Computed values

According to r2SCAN meta-GGA, tetragonal Cu2TaAl (No. 129) has a unit cell volume of 110.6 Å³ and a number of atoms in the cell of 8.
According to r2SCAN meta-GGA, ScYN2 (R-3m) has a unit cell volume (hexagonal axes) of 313.2 Å³ and a number of formula units Z of 6.
At the r2SCAN meta-GGA level, hexagonal RePt (No. 194) shows a unit cell volume of 59.36 Å³, a number of formula units Z of 2 and a volume per atom of 14.84 Å³.
At the r2SCAN meta-GGA level, tetragonal AgInSiS4 (No. 82) shows a unit cell volume of 318.9 Å³ and a number of formula units Z of 2.
At the PBEsol+D3(BJ) level, orthorhombic GeH3Br (No. 36) shows a unit cell volume of 299.4 Å³, a number of formula units Z of 4 and a volume per atom of 14.97 Å³.
At the PET-MAD-S 1.6 (machine-learned potential) level, cubic Tl2SnF6 (No. 225) shows a unit cell volume of 654.4 Å³ and a number of formula units Z of 4.
At the r2SCAN meta-GGA level, rhombohedral LaMnO3 (No. 148) (remark: not the ground state) shows a unit cell volume (hexagonal axes, Z = 6) of 360.6 Å³.
According to HSE06 hybrid DFT, tetragonal MgCdAlSi2N5 (No. 122) has a unit cell volume (80 atoms) of 876.0 Å³.
At the r²SCAN+rVV10 level, monoclinic Ti(NO3)4 (No. 14) shows a unit cell volume of 828.9 Å³ and a number of formula units Z of 4.
According to r2SCAN meta-GGA, tetragonal TiNi2Rh (No. 123) has a unit cell volume (4 atoms) of 49.32 Å³.
According to DFT (PBEsol), orthorhombic Pb2SnSe3 (No. 65) has a unit cell volume of 665.7 Å³ and a number of formula units Z of 4.
According to r2SCAN meta-GGA, orthorhombic Cu2HgGeS2Se2 (No. 42) has a unit cell volume of 689.3 Å³ and a number of formula units Z of 4.